DFT results

## ZrSn3Se8 (space group P2/m), sheet, 2 layers
r²SCAN+D3(BJ) results
energy of cleavage: 0.3 J/m2

## Li2PdBr6 (space group P-31m), sheet, 4 layers
rVV10 results
energy of cleavage: 0.3 J/m2

## Br2 F1 Y1 (space group Immm), 2D form, 3-layer slab
r²SCAN+D3(BJ) results
energy of cleavage: 0.2 J/m2

## As1 P3 (space group Cm), 2D form, layer count 1
rVV10 results
energy of cleavage: 0.3 J/m2

## Au1 Br1 Ga1 I3 (space group P1), 2D form, layer count 1
r²SCAN+D3(BJ) results
energy of cleavage: 0.2 J/m2

## As1 Se3 Sn1 (space group R3m), 2D form, layer count 1
r²SCAN+D3(BJ) results
energy of cleavage: 0.4 J/m2

## Ir1 Se4 Sn1 (space group C2/m), 2D form, 2-layer slab
r²SCAN+D3(BJ)-ATM results
energy of cleavage: 0.3 J/m2

## Sn3Ge2S2Se8 (space group Cm), sheet, 1 layer
rVV10 results
energy of cleavage: 0.4 J/m2

## Te6 V2 Zr1 (space group C2/m), 2D form, 2-layer slab
r²SCAN+D3(BJ) results
energy of cleavage: 0.4 J/m2

## Sc1 Se2 (space group P-1), 2D form, layer count 1
rVV10 results
energy of cleavage: 0.5 J/m2

## ordered MoS1.5Te0.5 (space group C2/m), 2D form, layer count 1
HSE06+D3 results
energy of cleavage: 0.3 J/m2

## VS2 (vanadium disulfide) (space group Cmce), 2D form, 2-layer slab
rev-vdW-DF2 results
energy of cleavage: 0.5 J/m2

## NiSe2 (nickel diselenide) (space group P-3m1), 2D form, 5-layer slab
DFT (LDA) results
energy of cleavage: 0.7 J/m2

## P1 S3 Zn1 (space group R-3), 2D form, 2-layer slab
rVV10 results
energy of cleavage: 0.4 J/m2

## ordered HfS0.5Se1.5 (space group P21/m), 2D form, 2-layer slab
r²SCAN+D3(BJ) results
energy of cleavage: 0.4 J/m2

## Hf2 Se8 Ti1 Zr1 (space group P2/m), 2D form, layer count 1
HSE06+D3 results
energy of cleavage: 0.3 J/m2

## Mo1 Se4 Ta1 (space group Pm), 2D form, layer count 1
r²SCAN+D3(BJ) results
energy of cleavage: 0.5 J/m2

## W2Mo3S4Se6 (space group Cm), sheet, 2 layers
r²SCAN+D3(BJ) results
energy of cleavage: 0.5 J/m2

## Bi1 Sb1 Sc2 Te6 (space group Cm), 2D form, layer count 1
PET-OMAD-S+D3(BJ) (machine-learned potential) results
energy of cleavage: 0.7 J/m2